Q: What does r2SCAN+rVV10 give for AsCl$_{3}$ (P2$_{1}$2$_{1}$2$_{1}$, orthorhombic)?
A: The electric field gradient V$_{zz}$ at the As site is -18.37 10²¹ V/m², the η$_{Q}$(As) is 0.04, the ⁷⁵As nuclear quadrupole resonance (NQR) frequency is 69.1 MHz and the nuclear quadrupole coupling constant (NQCC) of ⁷⁵As is 138.1 MHz.

Task: estimate the r2SCAN+rVV10 result for Pd$_{4}$PbSb$_{2}$As (Imm2, orthorhombic).
Answer: electric field gradient V$_{zz}$ at the As site -3.80 10²¹ V/m², η$_{Q}$(As) 0.86, ⁷⁵As nuclear quadrupole resonance (NQR) frequency 16.0 MHz and nuclear quadrupole coupling constant (NQCC) of ⁷⁵As 28.6 MHz